Calculated properties

We ran HSE06 on Fr2AmO2F4 (No. 12) and found that its calculated least direct gap is 3.74 eV.

We ran r²SCAN on a-Co72Ta5B23 (at.%) (remark: a learned potential made the glass; this method failed its lab check) and found that its vibrational thermal conductivity at 300 K is 0.80 W/(m K).

When NaGd2RuO6 (P21/c) is calculated with r²SCAN, the electron mass (along b) is 3.1 m_e and the electron mass (at 21° from the normal to the bc plane) is 3.9 m_e.

We ran r²SCAN on LaRh2Sn (R-3m) and found that its permittivity at 633 nm (ε1) is 1.9 and its permittivity at 633 nm (ε2) is 22.

We ran r²SCAN+rVV10 on Pb3SnS4 (No. 38) (biaxial ε_∥ = +1.6%, (001) plane) and found that its lattice constant a is 8.540 Å, its lattice constant b is 4.179 Å, its lattice constant c is 11.62 Å, its density is 6.955 g/cm³, its mean distance to the nearest neighbour is 2.646 Å and its shortest distance from Pb to its first shell of neighbours is 2.661 Å.

When W3PdB3 (No. 63) is calculated with r²SCAN, the reflectance (450 nm) is 54 %, the reflectance (550 nm) is 56 %, the reflectance (633 nm) is 55 % and the reflectance (650 nm) is 55 %.

We ran r²SCAN on olivine LiMgAsO4 and found that its rms displacement along one axis at 0 K (Li) is 0.096 Å, its rms displacement along one axis at 0 K (Mg) is 0.051 Å, its rms displacement along one axis at 0 K (As) is 0.035 Å and its rms displacement along one axis at 0 K (O) is 0.057 Å.

We ran r²SCAN on ZrCo6Sn6 (P6/mmm) and found that its quadrupole coupling size (Co) is 59.8 MHz and its highest NQR line (Co) is 12.3 MHz.

When Ca2Ni3CuGe2 (No. 156) is calculated with SevenNet-0 (machine-learned potential), the bulk modulus is 61 GPa.

We ran r²SCAN on Y2Ni2Zn15 (No. 166) and found that its colour CIELAB (L*) is 80, its colour CIELAB (a*) is 4, its colour CIELAB (b*) is 0.00 and its colour CIELAB (C*) is 4.

When Ca2Pm3Tl4 (No. 164) is calculated with r²SCAN, the states at Fermi level with spin-orbit coupling is 0.62 per eV per atom.

When Y2Cu6Zn (No. 164) is calculated with r²SCAN, the mean Bader charge (Y) is 1.67 e, the mean Bader charge (Cu) is -0.49 e and the mean Bader charge (Zn) is -0.39 e.